tetragonal InAu$_2$Sc (P4/mmm, #123) by DFT (r2SCAN) → Fermi-level density of states g(E$_F$) in the presence of SOC 0.37 per eV per atom
cubic Ir$_2$Zr$_4$N (Fd-3m, #227) by DFT (r2SCAN) → Fermi-level density of states g(E$_F$) in the presence of SOC 0.67 per eV per atom, cohesive energy E$_c$ including the spin-orbit interaction 6.91 eV per atom
NiIrGaAl (P4mm) by DFT (r2SCAN) → Fermi-level density of states g(E$_F$) in the presence of SOC 0.37 per eV per atom
Pu3Al (Pm-3m) by DFT (r2SCAN) → Fermi-level density of states g(E$_F$) in the presence of SOC 1.03 per eV per atom
monoclinic Ni$_3$TeO$_8$ (P2, #3) by r²SCAN+U → Fermi-level density of states g(E$_F$) in the presence of SOC 0.03 per eV per atom
tetragonal Re$_3$Pr$_2$Si$_5$ (P4/mnc, #128) by DFT (r2SCAN) → Fermi-level density of states g(E$_F$) in the presence of SOC 0.38 per eV per atom
hexagonal Pd$_6$VHf (P6$_3$/mmc, #194) by DFT (r2SCAN) → Fermi-level density of states g(E$_F$) in the presence of SOC 0.35 per eV per atom
Tl6OSe2 (C2/m) by r²SCAN+rVV10 → Fermi-level density of states g(E$_F$) in the presence of SOC 0.03 per eV per atom
tetragonal TiCaSb (P4/nmm, #129) by DFT (r2SCAN) → Fermi-level density of states g(E$_F$) in the presence of SOC 0.15 per eV per atom
cubic SnFeBa$_2$O$_6$ (Fm-3m, #225) by r²SCAN+U → Fermi-level density of states g(E$_F$) in the presence of SOC 0.20 per eV per atom
hexagonal Zr$_3$Hf$_2$Sb$_3$ (P6$_3$/mcm, #193) by DFT (r2SCAN) → Fermi-level density of states g(E$_F$) in the presence of SOC 0.68 per eV per atom
monoclinic IrRuV$_2$ (P2$_1$/m, #11) by DFT (r2SCAN) → Fermi-level density of states g(E$_F$) in the presence of SOC 0.61 per eV per atom, cohesive energy E$_c$ including the spin-orbit interaction 5.89 eV per atom
Zr2AuSb3 (P-4m2) by DFT (r2SCAN) → Fermi-level density of states g(E$_F$) in the presence of SOC 0.52 per eV per atom
monoclinic PtRh$_6$Mo$_2$ (C2/m, #12) by DFT (r2SCAN) → Fermi-level density of states g(E$_F$) in the presence of SOC 0.90 per eV per atom
orthorhombic Bi$_2$GaCa$_2$ (Cmc2$_1$, #36) by r²SCAN+rVV10 → Fermi-level density of states g(E$_F$) in the presence of SOC 0.14 per eV per atom
orthorhombic Ir$_2$Y$_3$Si$_2$ (Pbcm, #57) by DFT (r2SCAN) → Fermi-level density of states g(E$_F$) in the presence of SOC 0.49 per eV per atom, cohesive energy E$_c$ including the spin-orbit interaction 5.95 eV per atom